Crystal & Symmetry & Case & Theory & Result \\
\hline
Pt$_{3}$Sc$_{4}$ & R$\bar{3}$m & - & r²SCAN & unscreened plasma energy of free electrons 2.99 eV; least unscreened plasma energy over polarisations 2.90 eV; lowest plasmon 12.04 eV; plasmonic quality −ε1/ε2 at 633 nm 0.44; sunlight absorbed by an opaque piece 45 %; daylight through a 10 nm film 40 % \\
La$_{2}$O$_{2}$Te & I4/mmm & (103) face, terminated by O over La$_{2}$Te, from the bulk band edges & HSE & surface ionization energy 4.4 eV \\
Cu3VSeS3 & R3m & (10-11) surface, ending in half a plane of Cu over Se, from the bulk band edges & HSE & surface ionization energy 4.9 eV \\
TiNBr & R$\bar{3}$m & constrained to the ZrNBr lattice & rev-vdW-DF2 & elastic constant C11 76.34 GPa; elastic constant C12 12.92 GPa; elastic constant C33 0.59 GPa; elastic constant C44 4.90 GPa \\
Sn$_{2}$Ti$_{3}$O$_{10}$ & Cmm2 & temperature: 300 & PET-MAD, anharmonic (SCPH), on a structure that the potential relaxed and DFT didn't & lowest static frequency in the superlattice at 300 K by SCPH in a learned potential 52 cm⁻¹; static frequency of the softest mode that doubles the cell at 300 K by SCPH in a learned potential 52 cm⁻¹; static frequency of the lowest optical mode at Γ, if it's polar, at 300 K by SCPH in a learned potential 56 cm⁻¹; anharmonicity σ, with zero-point motion, at 300 K by SCPH in a learned potential 0.27; vibrational free energy at 300 K by SCPH in a learned potential 47.3 meV per atom; temperature from which it is stable by SCPH in a learned potential 60 K \\
Ga$_{2}$AgSc & Cmcm & - & r²SCAN & electrons per atom (filled shells, Sc 3d) 1.8; band centre from the Fermi level (filled shells, Sc 3d) -1.89 eV; electrons per atom (filled shells, Ag 4d) 9.7; band centre from the Fermi level (filled shells, Ag 4d) -5.83 eV; electrons per atom (filled shells, Ga 4s) 1.1; band centre from the Fermi level (filled shells, Ga 4s) -7.02 eV \\
CoTaB$_{4}$ & P6/mmm & - & r²SCAN & mean Bader charge (Ta) 1.64 e; mean Bader charge (Co) 0.42 e; mean Bader charge (B) -0.51 e \\
Al$_{8}$Cu$_{4}$Sr & I4/mmm & - & r²SCAN & volume 16 Å³/atom \\